According to DFT (PBEsol), TbYSe<sub>2</sub> (#166) has an ω<sub>log</sub> of 10.2 meV, a defect-free London length λ<sub>L</sub> of 40 nm, a ξ<sub>0</sub> (clean limit) of 211 nm, a relative spread of the superconducting gap Δ<sub>k</sub> across the Fermi surface of 69 % and a λ<sub>ep</sub>⟨(ħω)²⟩ of 113 meV².